Simulation summary

We ran r²SCAN on intermetallic CrMnAl$_{2}$ (P4mm) and found that its ⟨V$_{Bader}$⟩(Cr) is 14.6 Å³, its ⟨V$_{Bader}$⟩(Mn) is 15.1 Å³ and its ⟨V$_{Bader}$⟩(Al) is 12.8 Å³.
When NbVGaC (niobium vanadium gallium carbide) (P6$_{3}$mc) is calculated with r²SCAN, the ⟨V$_{Bader}$⟩(Nb) is 13.5 Å³, the ⟨V$_{Bader}$⟩(V) is 9.6 Å³, the ⟨V$_{Bader}$⟩(Ga) is 18.6 Å³ and the ⟨V$_{Bader}$⟩(C) is 10.9 Å³.
When intermetallic Y$_{2}$Ru$_{2}$Sn (C2/c) is calculated with r²SCAN, the ⟨V$_{Bader}$⟩(Y) is 16.1 Å³, the ⟨V$_{Bader}$⟩(Ru) is 25.1 Å³ and the ⟨V$_{Bader}$⟩(Sn) is 25.5 Å³.
When RuSbS (P2$_{1}$/c) is calculated with r²SCAN, the ⟨V$_{Bader}$⟩(Ru) is 15.9 Å³, the ⟨V$_{Bader}$⟩(Sb) is 21.4 Å³ and the ⟨V$_{Bader}$⟩(S) is 18.2 Å³.
We ran r2SCAN+rVV10 on (ClO$_{2}$)GeF$_{5}$ (C222$_{1}$) and found that its ⟨V$_{Bader}$⟩(Ge) is 5.5 Å³, its ⟨V$_{Bader}$⟩(Cl) is 11.0 Å³, its ⟨V$_{Bader}$⟩(O) is 14.8 Å³ and its ⟨V$_{Bader}$⟩(F) is 14.0 Å³.
When Na2(OH)Cl (P21/m) is calculated with r²SCAN, the ⟨V$_{Bader}$⟩(Na) is 9.0 Å³, the ⟨V$_{Bader}$⟩(O) is 20.0 Å³, the ⟨V$_{Bader}$⟩(H) is 3.0 Å³ and the ⟨V$_{Bader}$⟩(Cl) is 34.3 Å³.
When Ba$_{2}$IrN (barium iridium nitride) (I$\bar{4}$2d) is calculated with r2SCAN+rVV10, the ⟨V$_{Bader}$⟩(Ba) is 37.1 Å³, the ⟨V$_{Bader}$⟩(Ir) is 33.3 Å³ and the ⟨V$_{Bader}$⟩(N) is 12.7 Å³.
When Ba6Y3Cu9O20 (P-1) is calculated with r²SCAN, the ⟨V$_{Bader}$⟩(Ba) is 22.6 Å³, the ⟨V$_{Bader}$⟩(Y) is 11.9 Å³, the ⟨V$_{Bader}$⟩(Cu) is 11.4 Å³ and the ⟨V$_{Bader}$⟩(O) is 12.5 Å³.
We ran r²SCAN on RuIrCuSi (ruthenium iridium copper silicide) (F$\bar{4}$3m) and found that its ⟨V$_{Bader}$⟩(Ru) is 14.5 Å³, its ⟨V$_{Bader}$⟩(Ir) is 17.2 Å³, its ⟨V$_{Bader}$⟩(Cu) is 9.2 Å³ and its ⟨V$_{Bader}$⟩(Si) is 9.3 Å³.
We ran r²SCAN on Ta2BC (Cmcm) and found that its ⟨V$_{Bader}$⟩(Ta) is 12.1 Å³, its ⟨V$_{Bader}$⟩(B) is 9.8 Å³ and its ⟨V$_{Bader}$⟩(C) is 11.3 Å³.
We ran r²SCAN on intermetallic MgZrZnIn (Pmmm) and found that its ⟨V$_{Bader}$⟩(Mg) is 6.6 Å³, its ⟨V$_{Bader}$⟩(Zr) is 18.9 Å³, its ⟨V$_{Bader}$⟩(Zn) is 23.5 Å³ and its ⟨V$_{Bader}$⟩(In) is 29.3 Å³.
We ran r2SCAN+rVV10 on V$_{3}$WSe$_{8}$ (vanadium tungsten selenide) (Cm) and found that its ⟨V$_{Bader}$⟩(V) is 9.8 Å³, its ⟨V$_{Bader}$⟩(W) is 14.5 Å³ and its ⟨V$_{Bader}$⟩(Se) is 25.3 Å³.
We ran r2SCAN+rVV10 on Cs$_{12}$O$_{3}$Cl$_{5}$ (P$\bar{6}$2m) and found that its ⟨V$_{Bader}$⟩(Cs) is 40.7 Å³, its ⟨V$_{Bader}$⟩(O) is 20.4 Å³ and its ⟨V$_{Bader}$⟩(Cl) is 37.7 Å³.
When K2UTiO6 (Fm-3m) is calculated with r²SCAN, the ⟨V$_{Bader}$⟩(K) is 16.2 Å³, the ⟨V$_{Bader}$⟩(U) is 13.9 Å³, the ⟨V$_{Bader}$⟩(Ti) is 7.0 Å³ and the ⟨V$_{Bader}$⟩(O) is 13.5 Å³.
When GaRuSbO$_{6}$ (P4$_{2}$nm) is calculated with r²SCAN, the ⟨V$_{Bader}$⟩(Ga) is 7.0 Å³, the ⟨V$_{Bader}$⟩(Ru) is 10.7 Å³, the ⟨V$_{Bader}$⟩(Sb) is 9.1 Å³ and the ⟨V$_{Bader}$⟩(O) is 11.7 Å³.
When intermetallic La$_{3}$Au$_{4}$Ga$_{2}$ (C2/m) is calculated with r²SCAN, the ⟨V$_{Bader}$⟩(La) is 21.9 Å³, the ⟨V$_{Bader}$⟩(Au) is 27.3 Å³ and the ⟨V$_{Bader}$⟩(Ga) is 19.0 Å³.